Simulation summary

GdPaRh2 (P21/m), 155Gd Mössbauer spectrum by DFT (r2SCAN) => Gd isomer shift relative to the SmPd₃ source 0.15 mm/s, Mössbauer quadrupole coupling of gadolinium 1.26 mm/s, main component V_zz of the EFG tensor at Gd 2.86 ×10²¹ V/m², electric field gradient asymmetry η at the gadolinium nucleus 0.98
orthorhombic GdOsB₄ (Pbam), 155Gd Mössbauer spectrum by DFT (r2SCAN) => Gd isomer shift relative to the SmPd₃ source 0.55 mm/s, Mössbauer quadrupole coupling of gadolinium 3.21 mm/s, main component V_zz of the EFG tensor at Gd 7.30 ×10²¹ V/m², electric field gradient asymmetry η at the gadolinium nucleus 0.29
monoclinic Ra₂GdAg₅S₆ (C2/m), 155Gd Mössbauer spectrum by DFT (r2SCAN) => Gd isomer shift relative to the SmPd₃ source 0.57 mm/s, Mössbauer quadrupole coupling of gadolinium 2.70 mm/s, main component V_zz of the EFG tensor at Gd 6.13 ×10²¹ V/m², electric field gradient asymmetry η at the gadolinium nucleus 0.48
monoclinic KGdBeF₆ (P2₁/m), 155Gd Mössbauer spectrum by DFT (r2SCAN) => Gd isomer shift relative to the SmPd₃ source 0.61 mm/s, Mössbauer quadrupole coupling of gadolinium 4.03 mm/s, main component V_zz of the EFG tensor at Gd 9.15 ×10²¹ V/m², electric field gradient asymmetry η at the gadolinium nucleus 0.63